Computed values

Compound  Space group  Theory  Result
Cu4ZrSnS6  Cm  r2SCAN  unit cell volume 478.4 Å³; number of formula units Z 2; volume per atom 19.93 Å³
V2RhGa  P4/mmm  r2SCAN  volume of the unit cell (Z = 1) 53.86 Å³
Na2LaBiTeS3  Pm  OFR2  conventional cell volume (8 atoms) 207.4 Å³; volume per atom 25.92 Å³
Hf2PbC  P63/mmc  HSE06  unit cell volume (8 atoms) 143.0 Å³; volume per atom 17.88 Å³